Simulation summary

According to r2SCAN + SOC, CuFe3Hf4 (#123) has a MCA constant of -2.65 MJ/m³ and an E_MCA of -0.70 meV per magnetic atom.

According to r2SCAN + SOC, Ga2Co3Mn3 (#47) has a MCA constant of 0.13 MJ/m³, an E_MCA of 0.014 meV per magnetic atom, an anisotropy field of 0.19 T, a magnetic hardness parameter √(K/(μ₀M_s²)) of 0.23, a theoretical (BH)_max of 238 kJ/m³ and a magnetic polarization J (spin only) of 1.75 T.

According to r2SCAN + SOC, NbFe4Si2 (P42/mnm) has a MCA constant of -1.19 MJ/m³, an E_MCA of -0.17 meV per magnetic atom and a magnetic polarization J (spin only) of 1.20 T.

At the r2SCAN + SOC level, Pt2Pd3 (#139) shows a MCA constant of 1.74 MJ/m³, an E_MCA of 0.16 meV per magnetic atom, a magnetic hardness parameter √(K/(μ₀M_s²)) of 6.67, a theoretical (BH)_max of 10 kJ/m³ and a magnetic polarization J (spin only) of 0.22 T.

At the r2SCAN + SOC level, CrTaHf (#74) shows a MCA constant of 11.0 MJ/m³ and an E_MCA of 3.7 meV per magnetic atom.

At the r2SCAN + SOC level, FeCa2AsO6 (#99) shows a MCA constant of -0.28 MJ/m³ and an E_MCA of -0.21 meV per magnetic atom.

According to r2SCAN + SOC, RbMnSnBr5 (C2/c) has a MCA constant of 0.021 MJ/m³ and an E_MCA of 0.038 meV per magnetic atom.

According to r2SCAN + SOC, CuCrSnSe4 (Imma) has a MCA constant of 0.052 MJ/m³ and an E_MCA of 0.051 meV per magnetic atom.

According to r2SCAN + SOC, GaCo3Ti2 (#164) has a MCA constant of 0.046 MJ/m³, an E_MCA of 0.0073 meV per magnetic atom, an anisotropy field of 0.38 T, a magnetic hardness parameter √(K/(μ₀M_s²)) of 0.78, a theoretical (BH)_max of 19 kJ/m³ and a magnetic polarization J (spin only) of 0.31 T.

According to r2SCAN + SOC, Cu2Ni9Cr (#123) has a MCA constant of 0.094 MJ/m³, an anisotropy field of 0.39 T, a magnetic hardness parameter √(K/(μ₀M_s²)) of 0.57, a theoretical (BH)_max of 73 kJ/m³ and a magnetic polarization J (spin only) of 0.60 T.

According to r2SCAN + SOC, KFeMo2O8 (P-3m1) has a MCA constant of 0.029 MJ/m³ and an E_MCA of 0.036 meV per magnetic atom.

At the r2SCAN + SOC level, Ir2RhCo2 (#164) shows a MCA constant of 8.53 MJ/m³, an E_MCA of 1.7 meV per magnetic atom, an anisotropy field of 29 T, a magnetic hardness parameter √(K/(μ₀M_s²)) of 4.47, a theoretical (BH)_max of 107 kJ/m³ and a magnetic polarization J (spin only) of 0.73 T.

At the r2SCAN + SOC level, Co4PdPt5 (P4/mmm) shows a MCA constant of 4.38 MJ/m³, an E_MCA of 0.94 meV per magnetic atom, a magnetic hardness parameter √(K/(μ₀M_s²)) of 2.64, a theoretical (BH)_max of 157 kJ/m³ and a magnetic polarization J (spin only) of 0.89 T.

According to r2SCAN + SOC, SnVTi (#139) has a MCA constant of 0.12 MJ/m³ and an E_MCA of 0.041 meV per magnetic atom.

According to r2SCAN + SOC, PtRhFeW (#119) has a MCA constant of 7.48 MJ/m³, an E_MCA of 2.6 meV per magnetic atom, an anisotropy field of 35 T, a magnetic hardness parameter √(K/(μ₀M_s²)) of 5.70, a theoretical (BH)_max of 57 kJ/m³ and a magnetic polarization J (spin only) of 0.54 T.

According to r2SCAN + SOC, MnZrHf2 (#63) has a MCA constant of 1.11 MJ/m³ and an E_MCA of 0.57 meV per magnetic atom.